LaB₂C₂ (P4/mbm)
functional: DFT (r2SCAN)
mean on-site interatomic force constant (IFC) for La: 144 N/m
mean on-site interatomic force constant (IFC) for B: 361 N/m
mean on-site interatomic force constant (IFC) for C: 391 N/m

Li₂CeMgSe₄ (P2/m)
functional: DFT (r2SCAN)
mean on-site interatomic force constant (IFC) for Li: 16 N/m
mean on-site interatomic force constant (IFC) for Ce: 165 N/m
mean on-site interatomic force constant (IFC) for Mg: 52 N/m
mean on-site interatomic force constant (IFC) for Se: 79 N/m

RhSiTe3 (R-3)
functional: r2SCAN+rVV10
mean on-site interatomic force constant (IFC) for Rh: 194 N/m
mean on-site interatomic force constant (IFC) for Si: 205 N/m
mean on-site interatomic force constant (IFC) for Te: 131 N/m

Lu₂GeO₅ (P2₁/c)
functional: DFT (r2SCAN)
mean on-site interatomic force constant (IFC) for Lu: 248 N/m
mean on-site interatomic force constant (IFC) for Ge: 583 N/m
mean on-site interatomic force constant (IFC) for O: 234 N/m